DFT results

Crystal	Symmetry	Functional	Net magnetic moment [μB/atom]	lab value
Cr₂P₃	#12	r²SCAN	0.00	-
O₆Sn₂SrZn	#137	r²SCAN+rVV10	0.00	-
magnesium selenite	#62	r²SCAN+rVV10	0.00	-
BaY(BO3)2	R-3	r²SCAN	0.10	-
C₂CeNi	#38	HSEsol	0.30	-
BaNbF6	R-3m	r²SCAN	0.12	-
Lu₂O₇Ru₂	#227	r²SCAN	0.00	-
LaY2Mg9	R-3m	r²SCAN	0.00	-
Ba₂H₅Ir	#129	r²SCAN	0.00	-
Ti2VGa	P42/mmc	r²SCAN	0.00	-
MnTe₃Zr	#11	r²SCAN+rVV10	0.00	-
NaMg2Zr2TaN6	Fddd	r²SCAN	0.00	-
BeCeGeH	#129	r²SCAN	0.25	-
CoPt	C2/m	r²SCAN	1.22	CoPt (tetragonal, P4/mmm): saturation moment per atom 1.18 μB
AlCrH₆	#148	HSE03	0.38	-
Sc2AsS	P4/mmm	r²SCAN	0.00	-
Ag₂CoS₄Sn	#121	HISS	0.00	-
F₁₁Mn₅O	#1	r²SCAN+U	1.29	-
CaFeO2	C2/m	GGA-PBEsol	0.68	-
Co4Pd3Ni3	P3m1	r²SCAN	1.11	-
BaFeBr4	I4122	r²SCAN+U+rVV10	0.00	-
Fe₉O₁₆Ti₃	#2	r²SCAN+U	0.07	-
Cr2O(PO4)2	Pnma	r²SCAN+U	0.31	-
Au₃InPd₁₂	#123	r²SCAN	0.02	-